Calculated properties

Formula	Space group	Theory	Remark	me* [m_0]
CeS6Y3	P2_1/m, #11	r²SCAN	-	0.84
NbO4Ta	C2/m, #12	r²SCAN	-	1.30
chalcopyrite BeSnAs2	I-42d	r²SCAN	-	0.33
HgMg2SeTe4Zn2	Cm, #8	GGA-PBEsol	doubtful: the gap is so narrow that the bands may be inverted	0.06